Simulation summary

- V2MnRu5 (I4/mmm): DFT-r2SCAN field gradient Vzz (V) -1.05 ×10²¹ V/m², field gradient's asymmetry (V) 0.72, quadrupole coupling size (V) 1.33 MHz, highest NQR line (V) 0.268 MHz, field gradient Vzz (Mn) -0.39 ×10²¹ V/m², field gradient's asymmetry (Mn) 0.00